Simulation summary

Formula  Symmetry  Functional  Result
Hf3CaBa2O9  Cmmm, #65  DFT-PBEsol  unit cell volume 422.4 Å³; number of formula units Z 2
Na2O2 (sodium peroxide)  P-62m, #189  HSEsol  cell volume V (Z = 3) 142.8 Å³